Crystal, Space group, Method, Result
LuSc3O6, R3, MACE-MPA-0 (machine-learned potential), cell volume (hexagonal axes) 370.3 Å³; number of atoms in the cell 30; volume per atom 12.34 Å³
Hf5C4As, Immm, HSE, cell volume V (20 atoms) 278.4 Å³; volume per atom 13.92 Å³
Au2PSe, R-3m, HSE, "cell volume V (hexagonal axes, Z = 3) 222.5 Å³"
Mg5S3Se2, R3m, GGA-PBEsol, unit cell volume (hexagonal axes) 717.6 Å³; number of formula units Z 3
AuAgSn4, C2/m, GGA-PBEsol, conventional cell volume (12 atoms) 284.9 Å³
Bi2InAlSe6, P3m1, optB86b-vdW, unit cell volume 274.5 Å³; number of formula units Z 1; volume per atom 27.45 Å³
W2S3Se, P-3m1, SevenNet-0+D3(BJ) (machine-learned potential), unit cell volume (12 atoms) 217.4 Å³
ZnCdHg2S4, P-42m, GGA-PBE, unit cell volume 198.9 Å³; number of formula units Z 1
magnesium selenide, P42/mnm, optB88-vdW, conventional cell volume (8 atoms) 226.0 Å³
PtAu4Ag, Cmc21, GGA-PBEsol, cell volume V (Z = 4) 397.6 Å³; volume per atom 16.57 Å³
Tl2CdSc2Te5, P3m1, HSE, cell volume 326.3 Å³; number of formula units Z 1
HgBe3S3Se, P3m1, GGA-PBE, unit-cell volume 141.8 Å³; number of formula units Z 1; volume per atom 17.73 Å³
GeIn2S2Te2, R3m, optB88-vdW, "cell volume V (hexagonal axes, Z = 3) 569.3 Å³"
Ca3Al2Te6, R3, PET-OMAD-S (machine-learned potential), "unit cell volume (hexagonal axes, Z = 3) 1210 Å³"
iron mononitride, F-43m, r²SCAN, unit cell volume 87.36 Å³; number of atoms in the cell 8; volume per atom 10.92 Å³
Li2YGaTe4, I-4, r²SCAN, cell volume V 539.3 Å³; number of formula units Z 2
Rb4Ag2PAs, Amm2, MACE-MPA-0 (machine-learned potential), volume of the conventional unit cell 527.9 Å³; number of atoms in the cell 16
Po3TeSe8, P2/m, PET-MAD-S 1.6+D3(BJ) (machine-learned potential), unit cell volume (12 atoms) 348.0 Å³; volume per atom 29.00 Å³
CaP2, P21/c, r²SCAN, cell volume (Z = 6) 396.9 Å³
kesterite-type CZTSe, -, SevenNet-0 (machine-learned potential), conventional cell volume (16 atoms) 382.7 Å³
PbSi8C, R3m, PET-MAD-S 1.6 (machine-learned potential), "unit cell volume (hexagonal axes, Z = 3) 591.4 Å³"
Tm3Mn2Ni11C2, Cmmm, GGA-PBE, unit cell volume 459.0 Å³; number of formula units Z 2
LaVF7, P21/c, r2SCAN+U+rVV10, unit cell volume (Z = 4) 468.0 Å³
BeGaAsTe, Pmm2, r2SCAN+rVV10, volume of the conventional unit cell (Z = 1) 89.96 Å³
TiMoS2SeTe, Pm, r2SCAN+D3(BJ), cell volume (6 atoms) 125.7 Å³
YRhAl4Ge2, R-3m, r²SCAN, volume of the conventional unit cell (hexagonal axes) 458.6 Å³; number of atoms in the cell 24
Y6N7, P4/mmm, r²SCAN, conventional cell volume (Z = 1) 185.2 Å³
MoCr2Pt9, P4/mmm, r²SCAN, cell volume V 180.0 Å³; number of atoms in the cell 12
Ni5SiBi, Cmcm, DFT-LDA, unit cell volume 365.1 Å³; number of atoms in the cell 28
Cs2BaGeCl6, Cm, r²SCAN, unit cell volume (Z = 8) 2737 Å³; volume per atom 34.21 Å³
Mn2SnNi9, P-3m1, HSE, cell volume (Z = 1) 144.7 Å³
Ca2Mn3FeC4, C2, PET-OMat-S (machine-learned potential), conventional cell volume 230.9 Å³; number of formula units Z 2